PBE+U predicts that orthorhombic CuFeMnO4 in Cmcm has a unit cell volume of 310.5 Å³ and a number of atoms in the cell of 28.
DFT (PBEsol) gives ZrAgSn in P63mc a unit cell volume (Z = 2) of 120.6 Å³.
vdW-DF-cx predicts that orthorhombic HfWSi in Pnma has a unit cell volume of 195.5 Å³ and a number of atoms in the cell of 12.
r²SCANh predicts that rhombohedral Bi8Cd16Sb7AsO48 in R3 has a unit-cell volume (hexagonal axes, 240 atoms) of 3257 Å³.
rev-vdW-DF2 gives monoclinic SnGeSSe in Pm a conventional cell volume of 388.0 Å³, a number of formula units Z of 4 and a volume per atom of 24.25 Å³.
r2SCAN meta-GGA gives cubic gallium mononitride a volume of the unit cell (8 atoms) of 90.99 Å³.
WC gives WC-type vanadium(IV) carbide a unit cell volume of 18.32 Å³ and a number of atoms in the cell of 2.
r²SCAN+D3(BJ) gives orthorhombic TiMoWReS8 in Pmm2 a conventional cell volume (12 atoms) of 213.7 Å³.
PET-MAD-S 1.6 (machine-learned potential) gives orthorhombic Pb4GeSn3 in Cmm2 a unit-cell volume of 587.2 Å³ and a number of formula units Z of 2.
HISS predicts that trigonal HfMoSi2C4 in P3m1 has a cell volume (8 atoms) of 96.85 Å³ and a volume per atom of 12.11 Å³.
r2SCAN meta-GGA predicts that cubic Fe15Ir in Pm-3m has a conventional cell volume (Z = 1) of 191.4 Å³.
r²SCAN+SOC gives Ga5N4P in R3m a volume of the unit cell (hexagonal axes, 30 atoms) of 387.4 Å³ and a volume per atom of 12.91 Å³.